{"compound": "Fd-3m LiZn(100) on P-4m2 CdZnTe2(100) [zincblende (110)]", "method": "r2SCAN+rVV10 with HSE06 band edges", "remark": "this method failed a lab check: a barrier's change between two metals on one substrate", "Schottky barrier Φn [eV]": 0.41, "Schottky barrier Φp [eV]": 1.12}
{"compound": "X1-Lu2O5Si", "method": "DFT-r2SCAN", "⟨V_Bader⟩(Lu) [Å3]": 11.7, "⟨V_Bader⟩(Si) [Å3]": 2.9, "⟨V_Bader⟩(O) [Å3]": 14.2}